r²SCAN+rVV10 gives Hf2Ta2Se2Te5S (No. 8) (remark: doubtful: the cells may differ in a second way, such as a distortion that only some of them made, so their differences needn't come from the stated change) a unit cell volume of 644.2 Å³ and a number of atoms in the cell of 24.
MACE-MPA-0 (machine-learned potential) predicts that copper gallium oxide (No. 156) has a unit cell volume of 50.66 Å³ and a number of atoms in the cell of 4.
DFT (r2SCAN) gives PdZn11In (C2/m) a unit cell volume (Z = 2) of 403.0 Å³.
DFT (PBEsol) predicts that TiAuAl (No. 63) has a unit cell volume (12 atoms) of 191.3 Å³.
DFT (PBEsol) predicts that Mg2PdH4 (No. 139) has a unit cell volume (14 atoms) of 125.2 Å³ and a volume per atom of 8.942 Å³.
DFT (LDA) gives In2SbP (No. 115) a unit cell volume of 116.1 Å³, a number of formula units Z of 1 and a volume per atom of 29.03 Å³.
DFT (r2SCAN) gives NiTiN2 (No. 166) a unit cell volume (hexagonal axes, Z = 3) of 111.1 Å³ and a volume per atom of 9.260 Å³.
DFT (r2SCAN) predicts that Hf2TaSi2 (No. 127) has a unit cell volume (10 atoms) of 171.0 Å³ and a volume per atom of 17.10 Å³.